1. Ca$_{2}$CoPoO$_{6}$ (space group P2$_{1}$/c): r2SCAN+U volume of the conventional unit cell 249.6 Å³, number of formula units Z 2
2. Na-La-Y-Ag compound NaLaYAg (space group P4mm): r2SCAN meta-GGA cell volume (4 atoms) 120.3 Å³, volume per atom 30.08 Å³
3. Sc-Ta-Ga compound ScTaGa (space group P4/nmm): r2SCAN+D3(BJ)-ATM cell volume (6 atoms) 114.7 Å³
4. ScTaO4 (space group P21): GGA-PBEsol cell volume V (12 atoms) 129.2 Å³, volume per atom 10.76 Å³
5. Bi2CuCoO6 (space group P21/c): HSE06+D3 unit cell volume 485.2 Å³, number of formula units Z 4
6. RhBr3 (space group Pnma): r2SCAN+U+rVV10 volume of the unit cell (Z = 4) 437.4 Å³
7. Ni-Au compound NiAu (space group R$\bar{3}$m): MACE-MPA-0 (machine-learned potential) volume of the unit cell (hexagonal axes, 6 atoms) 88.52 Å³, volume per atom 14.75 Å³
8. MgMn6In2Ga2Sn2 (space group P6/mmm): r2SCAN meta-GGA conventional cell volume 237.6 Å³, number of atoms in the cell 13
9. Hg-Ga compound HgGa$_{2}$ (space group P$\bar{3}$m1): r2SCAN+rVV10 unit cell volume 59.70 Å³, number of atoms in the cell 3, volume per atom 19.90 Å³
10. Ba3ZnU2O9 (space group P-3m1): r2SCAN+U cell volume V (Z = 1) 235.7 Å³
11. La$_{2}$MnAlO$_{6}$ (lanthanum manganese aluminum oxide) (space group P4/mmm): GGA-PBE unit cell volume (10 atoms) 115.6 Å³
12. HfMo2SiC4 (space group P3m1): r2SCAN meta-GGA unit cell volume (Z = 1) 102.1 Å³, volume per atom 12.77 Å³
13. Ca$_{2}$Co$_{4}$B$_{4}$ON (space group Cmmm): r2SCAN+rVV10 unit cell volume 243.9 Å³, number of atoms in the cell 24, volume per atom 10.16 Å³
14. Zn2CdHgS3Se (space group Pm): GGA-PBEsol cell volume 181.6 Å³, number of atoms in the cell 8
15. BaSrHf2O6 (space group Cmmm): GGA-PBE cell volume V 288.5 Å³, number of formula units Z 2
16. NiAs-type BaO (space group P6$_{3}$/mmc): GGA-PBEsol unit cell volume (Z = 2) 79.44 Å³
17. WMoS$_{4}$ (tungsten molybdenum sulfide) (space group P$\bar{6}$m2): r2SCAN+rVV10 unit cell volume (6 atoms) 108.5 Å³
18. 2H-ZnSe: PET-OMAD-S (machine-learned potential) unit cell volume 89.50 Å³, number of atoms in the cell 4, volume per atom 22.37 Å³
19. Pd-In compound PdIn$_{3}$ (space group Cmcm): r2SCAN meta-GGA unit cell volume (Z = 4) 385.9 Å³
20. OsBrCl4 (space group P-1): r2SCAN+rVV10 cell volume V (Z = 2) 301.2 Å³, volume per atom 25.10 Å³
21. Nb$_{2}$Ru$_{6}$B (niobium ruthenium boride) (space group Fm$\bar{3}$m): r2SCAN meta-GGA volume of the conventional unit cell (36 atoms) 493.2 Å³
22. Cu$_{4}$GeS$_{4}$ (space group P2$_{1}$/c): r2SCAN meta-GGA unit cell volume 1251 Å³, number of atoms in the cell 72
23. CdTe (cadmium telluride) (space group Pbca): GGA-PBEsol unit-cell volume 576.9 Å³, number of atoms in the cell 16
24. Bi(OH)2F (space group Pmmn): r2SCAN+D4 cell volume (12 atoms) 128.8 Å³
25. Ba-Mg-Au compound Ba$_{12}$MgAu$_{7}$ (space group R$\bar{3}$): r2SCAN meta-GGA unit cell volume (hexagonal axes) 2606 Å³, number of atoms in the cell 60
26. ZnRu2O5 (space group Imm2): r2SCAN meta-GGA unit cell volume 170.9 Å³, number of formula units Z 2
27. AlBAs$_{2}$ (space group Cm): GGA-PBEsol cell volume (16 atoms) 285.0 Å³
28. Ba-Mg-Au compound BaMg$_{4}$Au (space group Pmma): r2SCAN meta-GGA volume of the conventional unit cell (Z = 2) 325.2 Å³
29. HfS (space group I41md): BEEF-vdW unit cell volume 137.9 Å³, number of formula units Z 4
30. wurtzite-stannite Ag$_{2}$HgSnSe$_{4}$: r2SCAN+rVV10 unit cell volume 442.1 Å³, number of atoms in the cell 16, volume per atom 27.63 Å³
31. GeSi2O6 (space group C2/c): r2SCAN meta-GGA unit cell volume 519.5 Å³, number of formula units Z 4, volume per atom 14.43 Å³
32. In$_{3}$Ga$_{5}$O$_{12}$ (indium gallium oxide) (space group Cm): r2SCAN meta-GGA cell volume V 474.8 Å³, number of formula units Z 2